Zn₃Mg₂SeS₄ (space group I4̄m2, No. 119), V_{Mg} defect / HSE (remark: further charges may be stable) / transition level above valence band (+2/0): 0.64 eV / transition level below conduction band (+2/0): 2.89 eV / transition level above valence band (0/-1): 1.26 eV / transition level below conduction band (0/-1): 2.26 eV / transition level above valence band (-1/-2): 1.66 eV / transition level below conduction band (-1/-2): 1.86 eV
SrAu2O4 (space group I41/a), (121) surface, ending in half a plane of Au over O / r²SCAN / work function: 5.6 eV
CuRuNbW (space group P2/m, No. 10) / GGA-PBEsol / lowest optical phonon at the zone centre (negative if imaginary): 72.71 cm⁻¹
a-Ti₃₃.₃₃O₆₆.₆₇, Cu_{Ti} defect / HSE (remark: this method missed its lab check; a learned potential made the glass) / standard deviation over sites of the vertical level above valence band (charge -1 to -2): 0.07 eV / standard deviation over sites of the vertical level above valence band (charge -2 to -1): 0.08 eV / standard deviation over sites of the vertical level above valence band (charge -3 to -2): 0.36 eV
In₂AgY (space group I4/mmm, No. 139) / phonons alone in r²SCAN, at 300 K / mean free path of electrons at 300 K: 11.4 nm
Al₂CoMn (space group I4/mmm, No. 139), double counting: fixed, bands: r2scan, kelvin: 600 / r²SCAN+DMFT at 600 K with a fixed double counting, paramagnetic / paramagnet's gap by DMFT: 0.0 eV / lasting local moment by DMFT: 1.72 μB / largest instantaneous local moment along one axis by DMFT: 2.33 μB
Mg6AuSn (space group P4/mmm) / r²SCAN / electrons per atom (filled shells, Au 5d): 9.8 / band centre from the Fermi level (filled shells, Au 5d): -5.07 eV / electrons per atom (filled shells, Sn 5s): 1.8 / band centre from the Fermi level (filled shells, Sn 5s): -7.55 eV / electrons per atom (filled shells, Sn 5p): 4.2 / band centre from the Fermi level (filled shells, Sn 5p): -2.77 eV
tetragonal Fe₂BaAs₂ (space group I4/mmm, No. 139) / GGA-PBE / formation energy: -0.6 eV per atom
SnFeTh (space group F4̄3m, No. 216) / r²SCAN / largest atomic moment: 2.30 μB / magnetisation: 0.00 T / lead of parallel spins over the best other order: -120 meV per magnetic atom
Bi₃Au₈Ba₃ (space group C2/m, No. 12) / r²SCAN+rVV10 / electrons per atom (filled shells, Bi 6p): 3.8 / band centre from the Fermi level (filled shells, Bi 6p): -3.04 eV
wurtzite MgTe (space group P6₃mc, No. 186), N_{Te} defect / r²SCAN+rVV10 with HSE06 band edges / emission width at 300 K (electron capture at charge 0): 0.50 eV
TiCaF₆(001) (space group Fm3̄m, No. 225), 4.1 Å thin film / r²SCAN+D3(BJ) / surface energy: 0.4 J/m²
In₅Cl₄F₃ (space group C2/m, No. 12) / r²SCAN+rVV10 / energy above hull: 47 meV/atom / cohesive energy: 3.34 eV/atom / density: 4.28 g/cm³
PtNiNb (space group C2/c, No. 15), +3% isotropic strain within the (001) plane / r²SCAN / longest distance from Pt to its first shell of neighbours: 2.863 Å / strain normal to the (001) plane: -2.169 %
BaAsS₃ (space group P2₁/c, No. 14) / r²SCAN+rVV10 / highest phonon frequency: 460 cm-1 / highest longitudinal phonon frequency at gamma: 460 cm-1 / mean phonon frequency: 193 cm-1 / Debye temperature of the mean phonon frequency: 370 K / widest phonon gap: 93 cm-1 / zero point energy: 35.9 meV/atom
TaO₂Br (space group Cmcm, No. 63) / r²SCAN+rVV10 / hole density of states mass: 3.9 m_e / effective density of valence states at 300 K: 1.9e+20 per cm³ / distance to the next valence band: 0.05 eV
GaScNiO₄ (space group Imma, No. 74) / r²SCAN+U / bulk over shear modulus: 2.30 / longitudinal sound speed: 7.68 km/s / transverse sound speed: 4.03 km/s / mean sound speed: 4.51 km/s / Debye temperature: 607 K / minimum lattice thermal conductivity: 1.8 W/(m K)
ScHf₂N (space group P6₃/mmc, No. 194), uniaxial [112̄0] strain of +2.4% / GGA-PBEsol / volume: 17 Å³ per atom
Ni₂TiSc₂ (space group P4/mbm, No. 127) / r²SCAN / nearest neighbours (Ni–Ni): 2.33 Å / nearest neighbours (Ti–Ni): 2.45 Å / nearest neighbours (Sc–Ni): 2.73 Å
GaGeCO₆ (space group P1̄, No. 2) / r²SCAN+rVV10 / formation energy: -1.6 eV per atom
Al₅InSr₅ (space group P6̄m2, No. 187) / r²SCAN / interband ε2 (3 eV): 10 / interband ε2 (5 eV): 4.4
Mg3ZnTe4 (space group P-43m) / HSE / calculated least direct gap: 2.82 eV
La2GeS (space group R-3m) / r²SCAN+rVV10 / states at the Fermi level: 0.23 per eV per atom
RuCrCa₂O₆ (space group C2/m, No. 12) / r²SCAN+U / quadrupole coupling size (Cr): 1.09 MHz / highest NQR line (Cr): 0.615 MHz / field gradient Vzz (Ru): -0.44 ×10²¹ V/m² / field gradient's asymmetry (Ru): 0.24 / quadrupole coupling size (Ru): 4.93 MHz / highest NQR line (Ru): 1.46 MHz